{"compound": "Al0.9375Ga0.0625As0.875P0.125/In0.75Ga0.25P on Al0.125Ga0.875As(001)", "method": "HSE06 + SOC", "electron barrier from the first layer into the second [eV]": -0.187, "hole barrier from the first layer into the second [eV]": -0.161, "theoretical first layer's gap [eV]": 1.961, "theoretical second layer's gap [eV]": 1.613}
{"compound": "PtNiFeTi", "space_group": "#47", "method": "r2SCAN + SOC", "magnetic anisotropy constant [MJ/m³]": 0.83, "magnetic anisotropy energy [meV per magnetic atom]": 0.27, "magnetic anisotropy field [T]": 4.9, "magnetic hardness parameter": 2.42, "bound on the energy product [kJ/m³]": 35, "spin magnetisation [T]": 0.42}
{"compound": "Mg6SrGe2", "space_group": "#123", "method": "r²SCAN", "formation energy [eV/atom]": -0.3}
{"compound": "sodium indate", "space_group": "#166", "system": "mobile holes (h⁺)", "method": "HSE06 + SOC", "Seebeck coefficient at 600 K (doping 1e+18 per cm³) [μV/K]": 896, "Seebeck coefficient at 600 K (doping 1e+19 per cm³) [μV/K]": 697, "Seebeck coefficient at 600 K (doping 1e+20 per cm³) [μV/K]": 499, "Seebeck coefficient at 600 K (doping 1e+21 per cm³) [μV/K]": 300}
{"compound": "C24H32O5", "space_group": "#1", "method": "r2SCAN+rVV10", "hole mass (at 12° from the normal to the bc plane) [m_e]": 11, "hole mass (at 8° from [011]) [m_e]": 35}
{"compound": "γ-dysprosium(III) hydride", "system": "mobile holes (h⁺)", "method": "HSE", "Seebeck coefficient at 300 K (doping 1e+18 per cm³) [μV/K]": 346, "Seebeck coefficient at 300 K (doping 1e+19 per cm³) [μV/K]": 167, "Seebeck coefficient at 300 K (doping 1e+20 per cm³) [μV/K]": 46}
{"compound": "Ca3PdPt6B2", "space_group": "R-3m", "method": "r²SCAN", "mean Bader basin volume (Ca) [Å³]": 13.1, "mean Bader basin volume (Pd) [Å³]": 20.6, "mean Bader basin volume (Pt) [Å³]": 20.9, "mean Bader basin volume (B) [Å³]": 6.3}
{"compound": "SrScAsH2", "space_group": "Cmcm", "method": "r²SCAN", "field gradient Vzz (Sr) [×10²¹ V/m²]": 0.40, "field gradient's asymmetry (Sr)": 0.12, "quadrupole coupling size (Sr) [MHz]": 2.95, "highest NQR line (Sr) [MHz]": 0.491, "field gradient Vzz (Sc) [×10²¹ V/m²]": -0.46, "field gradient's asymmetry (Sc)": 0.09}
{"compound": "C8H7NTe2", "space_group": "#4", "method": "rVV10", "formation energy [eV/atom]": 0.1}
{"compound": "In3Rh4Nb", "space_group": "#139", "method": "r²SCAN", "plasma frequency [eV]": 2.51, "rms Fermi velocity [×10⁵ m/s]": 4.34, "resistivity times mean free path [×10⁻¹⁶ Ω m²]": 36.4, "lowest plasma frequency [eV]": 2.31, "highest plasma frequency [eV]": 2.60, "resistivity times mean free path along best axis [×10⁻¹⁶ Ω m²]": 33.6}
{"compound": "SrGaO(BO3)", "space_group": "Pbam", "system": "O vacancy, site 8i at 0.01 0.23 0.3, in the growth that favours it most", "method": "r2SCAN with HSE06 band edges", "remark": "further charges may be stable; By its imaginary polar vibration the perfect crystal would distort at 0 K, and these numbers are for the undistorted form", "formation energy with Fermi level at valence band top (charge +2) [eV]": -4.80, "formation energy with Fermi level at valence band top (charge +1) [eV]": -0.58, "formation energy with Fermi level at valence band top (charge 0) [eV]": 1.81}
{"compound": "NbSc2C2", "space_group": "#166", "method": "r²SCAN", "log moment slope with log volume": -0.57, "hydrostatic bulk modulus [GPa]": 125}